Calculated properties

Q: What does PBEsol with ACBN0's U's give for orthorhombic CsYZnSe₃ [Cmcm, #63] (based on the r²SCAN-rVV10 crystal structure)?
A: The computed band gap Eg is 2.99 eV.
When it is measured, the band gap is 2.29 eV (orthorhombic, single crystal, (001) face).